NbGe₂ (space group No. 139) was studied in r2SCAN, where its abs. cross section per particle volume (small sphere in water, 400–700 nm) equals 8.9 μm²/μm³ and its abs. cross section per particle volume (small sphere in water, 700–1350 nm) equals 4.3 μm²/μm³.
RuSr₃NaO₆ (space group No. 167) was studied in r2SCAN (remark: without LO-TO splitting), where its highest optical phonon frequency at Γ equals 652 cm⁻¹.
Within r²SCAN0, GeSi3 (space group Cmcm) is found to have a calculated E_g (direct) of 1.900 eV.
Within r2SCAN, Fe₂V₅ (space group No. 12) is found to have a Fermi-level density of states of 0.70 per eV per atom.
Bi₂Se₃ (0001) on top of SrV₂O₆ (100) was studied in r²SCAN+rVV10, where its work per unit area to separate the interface into two free surfaces equals 0.13 J/m², its minimum interfacial distance equals 2.83 Å and its interface dipole Δ equals -0.53 eV.
Within HSE06, PuHCl₂ (space group No. 160) is found to have a calculated direct band gap of 3.14 eV.
the 2D heterostructure Mg(OH)₂/MoS₂ was studied in r²SCAN+rVV10 with HSE06 band edges (remark: this method failed a lab check: barrier for holes), where its ΔE_v (bottom layer relative to the top layer) equals -0.546 eV.
Within r2SCAN, marcasite-type RuAs₂ is found to have a mass-specific heat capacity at 300 K of 0.276 J/g·K.